First-principles data

Formula & Space group & Method & Remark & Energy of mixing from CaO and CaS in the Fm-3m structure [meV/atom] \\
\hline
Ca₂SO & P4/mmm & r2SCAN & doubtful: it includes the strain energy of another functional's geometry & 297.5 \\